{"formula": "Rh2Ca2GeSi", "sg": "No. 99", "xc": "DFT-r2SCAN", "R(450 nm) [%]": 37, "R(550 nm) [%]": 51, "R(633 nm) [%]": 48, "R(650 nm) [%]": 48}